| formula | symmetry | functional | result |
|---|---|---|---|
| PrPdSb2 | P4/nmm | r²SCAN+rVV10 | shear modulus μ 33.5 GPa; Young's modulus 87.3 GPa; Poisson's ratio 0.30; mass density 8.19 g/cm^3; B 74.4 GPa; universal anisotropy index A^U 0.04 |
| Ti3Si | Pmmn | r2SCAN | shear modulus μ 78.5 GPa; Young's modulus 199 GPa; Poisson's ratio 0.27; mass density 4.62 g/cm^3; B 143 GPa; universal anisotropy index A^U 0.29 |
| Zr2S3 | R-3, rhombohedral | r²SCAN+rVV10 | shear modulus μ 51 GPa; Young's modulus 127 GPa |
| BaZnSbH | P4/nmm, tetragonal | r²SCAN+rVV10 | shear modulus μ 16 GPa; Young's modulus 42 GPa |
| Mn3Ni20P6 | Fm-3m, cubic | r2SCAN | shear modulus μ 71.6 GPa; Young's modulus 192 GPa; Poisson's ratio 0.34; mass density 7.70 g/cm^3; B 199 GPa; universal anisotropy index A^U 0.01 |
| Sr5MnS6 | C2/m, monoclinic | r²SCAN+rVV10 | shear modulus μ 34.5 GPa; Young's modulus 86.1 GPa; Poisson's ratio 0.25; mass density 3.72 g/cm^3; B 57.4 GPa; universal anisotropy index A^U 0.31 |
| LuGa2 | Imma, orthorhombic | r2SCAN | shear modulus μ 56.3 GPa; Young's modulus 139 GPa; Poisson's ratio 0.23; mass density 9.20 g/cm^3; B 85.6 GPa; universal anisotropy index A^U 0.35 |
| CrMoO4 | Cmmm | r2SCAN | shear modulus μ 124 GPa; Young's modulus 318 GPa |
| La4Pd12Al | Im-3m, cubic | r2SCAN | shear modulus μ 26.7 GPa; Young's modulus 74.5 GPa; Poisson's ratio 0.40; mass density 9.72 g/cm^3; B 120 GPa; universal anisotropy index A^U 0.16 |
| Zr4BN3 | Pm-3m, cubic | r2SCAN | shear modulus μ 159 GPa; Young's modulus 390 GPa |
| Ca4ZnAl3 | Pmm2 | r2SCAN | shear modulus μ 21.4 GPa; Young's modulus 52.7 GPa; Poisson's ratio 0.23; mass density 2.35 g/cm^3; B 26.6 GPa; universal anisotropy index A^U 4.2 |
| Co3GaC | Pm-3m, cubic | r2SCAN | shear modulus μ 110 GPa; Young's modulus 282 GPa; Poisson's ratio 0.29; mass density 8.29 g/cm^3; B 220 GPa; universal anisotropy index A^U 0.34 |